DFT results

orthorhombic Mg2IrH2 (space group Cmmm) by DFT-r2SCAN => magnetic moment per formula unit 0.00 μB